DFT results

At the PET-OMat-S (machine-learned potential) level, C15 ZrMn2 in Fd-3m shows a unit cell volume of 346.8 Å³ and a number of formula units Z of 8. According to PET-OMat-S (machine-learned potential), spinel ZnCr2S4 has a unit cell volume of 1011 Å³ and a number of formula units Z of 8.